DFT results

## W₇Si₃ glass
DFT-r2SCAN results
remark: a learned potential made the glass
electronic density of states at the Fermi energy: 0.52 per eV per atom
noninteracting Sommerfeld coefficient: 1.4 ×10⁻⁴ k_B/K per atom

## tetragonal RaCo₂CmO₅ (P4/mmm)
r²SCAN+U results
DOS at EF: 0.31 per eV per atom
band value of the electronic specific heat coefficient: 0.88 ×10⁻⁴ k_B/K per atom
mass density: 9.28 g/cm^3
M_tot: 0.00 μB per formula unit
formation enthalpy with spin-orbit coupling: -2.241 eV per atom

## MoSiB glass (atomic ratio Mo:Si:B = 62:10:28)
DFT-r2SCAN results
remark: a learned potential made the glass
electronic density of states at the Fermi energy: 0.51 per eV per atom
noninteracting Sommerfeld coefficient: 1.4 ×10⁻⁴ k_B/K per atom

## WAlNi glass (atomic ratio W:Al:Ni = 65:19:16)
DFT-r2SCAN results
remark: a learned potential made the glass; some cells are partly ordered
electronic density of states at the Fermi energy: 0.62 per eV per atom
noninteracting Sommerfeld coefficient: 1.8 ×10⁻⁴ k_B/K per atom

## Hf₃Cu₂ glass
DFT-r2SCAN results
remark: a learned potential made the glass
electronic density of states at the Fermi energy: 0.79 per eV per atom
noninteracting Sommerfeld coefficient: 2.3 ×10⁻⁴ k_B/K per atom

## amorphous WSiN (atomic ratio W:Si:N = 77:5:18)
DFT-r2SCAN results
remark: a learned potential made the glass; some cells are partly ordered
electronic density of states at the Fermi energy: 0.52 per eV per atom
noninteracting Sommerfeld coefficient: 1.4 ×10⁻⁴ k_B/K per atom

## NiTaZrP glass (atomic ratio Ni:Ta:Zr:P = 51:24:14:11)
DFT-r2SCAN results
remark: a learned potential made the glass
electronic density of states at the Fermi energy: 0.69 per eV per atom
noninteracting Sommerfeld coefficient: 1.9 ×10⁻⁴ k_B/K per atom

## amorphous Ca60Al30Ga10
DFT-r2SCAN results
remark: a learned potential made the glass
electronic density of states at the Fermi energy: 0.61 per eV per atom
noninteracting Sommerfeld coefficient: 1.7 ×10⁻⁴ k_B/K per atom